Simulation summary

| crystal | symmetry | theory | result |
|---|---|---|---|
| Ti4SnBi | C2/m | r2SCAN | unit cell volume 225.6 Å³; number of formula units Z 2 |
| Au1 Cu1 Y10 | I4/mmm, #139 | HSE06 | unit cell volume (24 atoms) 726.6 Å³ |
| In2 N2 W1 | P63/mmc, #194 | r2SCAN | unit cell volume (Z = 2) 153.6 Å³; volume per atom 15.36 Å³ |
| Au4 Ba2 Ga1 In2 Zn1 | C222, #21 | HSE06 | unit cell volume 502.0 Å³; number of atoms in the cell 20; volume per atom 25.10 Å³ |
| Sr1 Te2 Zn1 | Pnma, #62 | r2SCAN | unit cell volume 544.8 Å³; number of formula units Z 4 |
| beta-Sn3N4 | - | PET-MAD-S 1.6+D3(BJ) (machine-learned potential) | unit cell volume 232.4 Å³; number of atoms in the cell 14; volume per atom 16.60 Å³ |
| Ba1 Hf1 La1 O6 Sr1 | Cm, #8 | r2SCAN | unit cell volume (20 atoms) 323.8 Å³; volume per atom 16.19 Å³ |
| Mn2 O5 Ti1 | Cc, #9 | r2SCAN+U | unit cell volume 336.6 Å³; number of atoms in the cell 32; volume per atom 10.52 Å³ |